| formula | symmetry | functional | result |
|---|---|---|---|
| Sc2InN3 | I4/mmm | MACE-MPA-0 (machine-learned potential) | unit cell volume (Z = 2) 144.3 Å³ |
| ordered Cd0.5Zn0.5Te | No. 122 | r2SCANh | unit cell volume 506.1 Å³; number of atoms in the cell 16; volume per atom 31.63 Å³ |